Simulation summary

Ga3P2As in I-4m2 was studied in DFT (PBEsol), where its conventional cell volume (12 atoms) equals 250.7 Å³ and its volume per atom equals 20.89 Å³.